First-principles data

C10H8CoN8O2 in P-1
functional: r2SCAN+rVV10
C24: 14.5 GPa
C25: 1.0 GPa
C26: 10.1 GPa
C34: 8.0 GPa
C35: 1.5 GPa
C36: 1.7 GPa